First-principles data

We ran r²SCAN+D4 on As2F4 in Pnnm and found that its unit cell volume (12 atoms) is 199.3 Å³.
We ran r²SCAN+rVV10 on HgBH3Te in P31 and found that its volume of the unit cell (18 atoms) is 311.4 Å³.
When Gd3SnO in Pm-3m is calculated with DFT-PBEsol, the volume of the conventional unit cell is 108.1 Å³ and the number of formula units Z is 1.
We ran SevenNet-0 (machine-learned potential) on In2Ga3As2P3 in Imm2 and found that its volume of the conventional unit cell is 479.6 Å³ and its number of formula units Z is 2.
We ran Stillinger-Weber (force field) on Zn3Cd2S2Te3 in Cm and found that its unit cell volume is 535.0 Å³, its number of formula units Z is 2 and its volume per atom is 26.75 Å³.
When Zn2(SO4)S in Cc is calculated with DFT (r2SCAN), the unit-cell volume is 475.8 Å³ and the number of formula units Z is 4.
When YGaN2 in P3m1 is calculated with DFT-PBE, the conventional cell volume is 61.06 Å³ and the number of formula units Z is 1.
We ran r²SCAN+rVV10 on V3Te4Se2 in C2/m and found that its conventional cell volume (18 atoms) is 439.9 Å³ and its volume per atom is 24.44 Å³.